Calculated properties

Formula & Space group & System & Theory & Remark & Result \\
\hline
Br6 Ca2 Hg1 & C2/m & - & r2SCAN+rVV10 & - & formation energy -1.70 eV/atom \\
Bi2Mg4O9 & P-3c1 & Ni on Mg's site, site 4d at 1/3 2/3 0.02, in equilibrium with the phases into which the crystal would decompose & r2SCAN with HSE06 band edges & - & formation energy with Fermi level at valence band top (charge +2) -2.09 eV; formation energy with Fermi level at valence band top (charge 0) 1.08 eV \\
Ir1 Mg1 O6 Sr1 & P312 & - & DFT (r2SCAN) & - & Curie Weiss temperature 197 K \\
La2NiAl7 & I41md & - & DFT (r2SCAN) & - & field gradient Vzz (Ni) 0.88 ×10²¹ V/m²; field gradient's asymmetry (Ni) 0.42; quadrupole coupling size (Ni) 3.44 MHz; highest NQR line (Ni) 1.77 MHz \\
Mn1 Mo1 Sc1 & Imma & - & DFT (r2SCAN) & - & mean Bader charge (Sc) 1.46 e; mean Bader charge (Mo) -0.97 e; mean Bader charge (Mn) -0.50 e \\
Cu1 S7 Sn1 Y3 & P6$_3$ & +1% biaxial strain in the (0001) plane & DFT (PBEsol) & - & lowest optical phonon at the zone centre (negative if imaginary) 57.53 cm⁻¹; mean electronic relative permittivity 8.496; long-wavelength refractive index (mean over directions) 2.915 \\
Ba1 Nb1 O6 Sb1 & P$\bar{3}$1c & point defect V$_{\mathrm{Ba}}$, in the growth that favours it most & r2SCAN with HSE06 band edges & further charges may be stable & formation energy with Fermi level at valence band top (charge 0) 5.72 eV; formation energy with Fermi level at valence band top (charge -1) 5.89 eV; formation energy with Fermi level at valence band top (charge -2) 7.35 eV \\
Br2 Hg2 S2 Sn1 & P2$_1$/c & - & r2SCAN+rVV10 & - & mean Bader basin volume (Hg) 24.6 Å³; mean Bader basin volume (Sn) 24.0 Å³; mean Bader basin volume (S) 25.7 Å³; mean Bader basin volume (Br) 35.1 Å³ \\